## TiMnFeCo (F-43m)
SevenNet-0 (machine-learned potential) results
conventional cell volume: 196.1 Å³
number of formula units Z: 4
volume per atom: 12.26 Å³

## Ca3CdO4 (P4/mmm, #123)
r2SCAN+rVV10 results
volume of the unit cell (8 atoms): 107.4 Å³
volume per atom: 13.43 Å³

## In3Al4AsP6 (R3m, #160)
r2SCAN results
volume of the unit cell (hexagonal axes, 42 atoms): 965.4 Å³
volume per atom: 22.99 Å³

## LiFe2AlSi2 (P4mm, #99)
r2SCAN results
unit cell volume (6 atoms): 81.72 Å³

## Li6PO5Br (F-43m, #216)
r2SCAN results
volume of the conventional unit cell (52 atoms): 566.1 Å³
volume per atom: 10.89 Å³

## α-zirconium tungstate
optB86b-vdW results
unit-cell volume: 787.6 Å³
number of atoms in the cell: 44

## InVN2Cl2 (Cm, #8)
LDA results
unit cell volume: 213.2 Å³
number of formula units Z: 2

## PuOs2Si2 (I4/mmm, #139)
HSE06 results
conventional cell volume: 169.0 Å³
number of formula units Z: 2

## Mn2Ga6P (P21212, #18)
r2SCAN results
volume of the conventional unit cell: 598.0 Å³
number of atoms in the cell: 36

## MgZnSc4O8 (F-43m, #216)
rigid-ion Morse (force field) results
conventional cell volume: 667.9 Å³
number of atoms in the cell: 56

## InAlPSb (R3m, #160)
r2SCAN results
unit cell volume (hexagonal axes, 24 atoms): 658.5 Å³

## Tl2BrCl (P4/mmm, #123)
MACE-MPA-0 (machine-learned potential) results
cell volume V: 147.9 Å³
number of formula units Z: 1

## Sc3Ru2Ir (P4/mmm, #123)
PBEsol results
volume of the unit cell: 95.50 Å³
number of atoms in the cell: 6

## tin carbide (P63/mmc, #194)
PET-OMat-S+D3(BJ) (machine-learned potential) results
volume of the conventional unit cell (4 atoms): 84.71 Å³

## Ba2CaUO6 (P21/c)
r2SCAN results
volume of the unit cell (Z = 2): 327.6 Å³
volume per atom: 16.38 Å³

## Fe2CoNi4 (Imm2, #44)
PET-OMat-S (machine-learned potential) results
unit cell volume (14 atoms): 154.7 Å³